First-principles data

r2SCAN+rVV10 predicts that tetragonal CaCo₂SiGa in I4mm, tetragonal (lattice fixed to that of CaCo₂SiSb) has a DOS within ~0.2 eV of EF of 0.539 states/eV per atom.

optPBE-vdW gives orthorhombic Hf₃PO in Cmcm, orthorhombic (lattice fixed to that of Hf₃PN) a DOS within ~0.2 eV of EF of 0.541 states/eV per atom.

PBEsol predicts that tetragonal Ca-Ag-Cu compound CaAg₂Cu₄ in I4/mmm, tetragonal has a DOS within ~0.2 eV of EF of 0.347 states/eV per atom.

PBEsol gives Cu3Au-type Sc₃In a DOS within ~0.2 eV of EF of 1.841 states/eV per atom, a mean Fermi speed of 1.762 10⁵ m/s, a polycrystalline shear modulus in the Voigt-Reuss-Hill approximation of 35.82 GPa, a Young's modulus E in the Hill approximation of 91.09 GPa, a single-crystal elastic constant C11 of 101.5 GPa and a single-crystal elastic constant C12 of 48.84 GPa.